{"formula": "CH on BiClTe", "xc": "r2SCAN+rVV10 with HSE06 band edges", "electron barrier from the lower sheet into the upper [eV]": 3.34}